Computed values

According to r²SCAN+U, Na4Li2Fe3(PO4)4 (space group No. 2) has a density of 3.43 g/cm³ and an energy above competing phases of 25 meV/atom.
At the DFT (r2SCAN) level, Sr32ScV7N32 (space group No. 1) shows a density of 4.50 g/cm³, an energy above competing phases of 27 meV/atom and a cohesive energy of 4.53 eV/atom.
At the r²SCAN+rVV10 level, Ti3O3N2 (space group Cmcm) shows a density of 4.02 g/cm³, an energy above competing phases of 26 meV/atom and a cohesive energy of 6.76 eV/atom.
According to DFT (r2SCAN), Mn9Cu2Al5 (space group No. 99) has a density of 5.89 g/cm³, a cohesive energy of 3.63 eV/atom and a states at Fermi level of 0.467 per eV per atom.
According to r²SCAN+rVV10, a-Ti0.51Zr0.49O2 (remark: a learned potential made the glass) has a density of 4.796 g/cm³, a Young's modulus of 133.706 GPa, a mean coordination of the cations of 6.245, a mean bond length of 2.053 Å and a formation energy of -3.476 eV/atom.
According to DFT (r2SCAN), Nb2PS (space group No. 44) has a density of 6.55 g/cm³, an energy above competing phases of 33 meV/atom, a cohesive energy of 5.93 eV/atom and a states at Fermi level of 0.39 per eV per atom.
At the r²SCAN+rVV10 level, glassy In2O3-Al2O3-Ga2O3-SnO2 (molar ratio 57.9:15:14:13.1) (remark: a learned potential made the glass) shows a density of 6.15 g/cm³.
According to r²SCAN+U, gallium vanadate (space group No. 152) has a density of 3.31 g/cm³ and an energy above competing phases of 20 meV/atom.
At the hybrid DFT (HSE06) level, Li2Lu2Pd2SiGe (space group P3m1) (3 + 3 superlattice) shows a density of 8.659 g/cm³, a mean distance to the nearest neighbour of 2.744 Å, a lattice constant a of 4.514 Å, a lattice constant c of 22.08 Å, a mean distance from Ge to its 8 nearest neighbours of 2.771 Å and a mean distance from Si to its 8 nearest neighbours of 2.755 Å.
According to DFT (r2SCAN), BaCa2MgSi2O8 (space group No. 147) has a density of 4.08 g/cm³, an energy above competing phases of -8 meV/atom and a cohesive energy of 6.12 eV/atom.
At the DFT (r2SCAN) level, PbLaBi3Si3O13 (space group No. 173) shows a density of 7.02 g/cm³, an energy above competing phases of 12 meV/atom and a cohesive energy of 5.46 eV/atom.
According to DFT (r2SCAN), MoRe3O8 (space group No. 3) has a density of 10.34 g/cm³, an energy above competing phases of 4 meV/atom, a cohesive energy of 5.95 eV/atom and a states at Fermi level of 0.27 per eV per atom.
At the DFT (r2SCAN) level, ScZr6Zn2 (space group No. 12) shows a density of 6.23 g/cm³.
At the DFT-PBEsol level, TiTaCo2AlNi3 (space group No. 25) shows a density of 9.443 g/cm³, a mean distance to the nearest neighbour of 2.488 Å, a mean distance from Al to its 12 nearest neighbours of 2.623 Å and a mean distance from Ni to its 12 nearest neighbours of 2.582 Å.
According to r²SCAN+rVV10, Li2ReBr5Cl (space group No. 1) (remark: not the ground state) has a density of 4.738 g/cm³, a mean distance to the nearest neighbour of 2.495 Å, a lattice constant a of 6.484 Å, a lattice constant b of 6.497 Å, a lattice constant c of 7.117 Å and a mean distance from Cl to its 3 nearest neighbours of 2.489 Å.
In experiments on SF6 (phase not stated), the density is 2.51 g/cm³ (solid). According to rev-vdW-DF2, body-centered cubic sulfur hexafluoride has a density of 2.40 g/cm³ and an energy above competing phases of 6 meV/atom.
At the DFT (r2SCAN) level, Be2SnSiP4 (space group I-4) shows a density of 3.29 g/cm³, an energy above competing phases of 18 meV/atom and a cohesive energy of 3.99 eV/atom.
At the r²SCAN+rVV10 level, ordered CsSe0.5S0.5 (space group No. 44) shows a density of 3.53 g/cm³, an energy above competing phases of 40 meV/atom and a cohesive energy of 2.96 eV/atom.
According to DFT (r2SCAN), ZrFe3 (space group R3m) has a density of 7.54 g/cm³, a cohesive energy of 5.07 eV/atom and a states at Fermi level of 0.539 per eV per atom.
According to r²SCAN+rVV10, amorphous Si78La22 oxynitride with 35% N (remark: a learned potential made the glass) has a density of 3.65 g/cm³.
According to hybrid DFT (HSE06), CsKNa2Se2 (space group No. 11) has a density of 3.285 g/cm³, a mean distance to the nearest neighbour of 3.116 Å, a lattice constant a of 9.336 Å, a lattice constant b of 4.883 Å, a lattice constant c of 9.343 Å and a β of the conventional cell of 116.9 °.
At the DFT (r2SCAN) level, BaAu10Pb (space group No. 47) shows a density of 14.82 g/cm³, an energy above competing phases of 13 meV/atom, a cohesive energy of 3.51 eV/atom and a states at Fermi level of 0.33 per eV per atom.
At the r²SCAN+U level, Ca2CeWO6 (space group No. 148) shows a density of 5.92 g/cm³.
According to r²SCAN+rVV10, calcium bismuth tantalate (space group No. 36) has a density of 8.72 g/cm³, an energy above competing phases of -31 meV/atom and a cohesive energy of 6.18 eV/atom.